cubic SnIrRuSc (F4̄3m)
functional: r²SCAN
incompressibility: 198 GPa

orthorhombic Rb₂HPO₃ (Pnma)
functional: HSE06
computed band gap: 6.7 eV

Heusler Ru2TiAl (Fm-3m)
functional: r²SCAN
G: 98 GPa
modulus of elasticity in tension: 257 GPa

Mg2Si (Fm-3m)
functional: PBEsol
frequency of the lowest Γ-point optical mode (negative values denote imaginary frequencies): 260.2 1/cm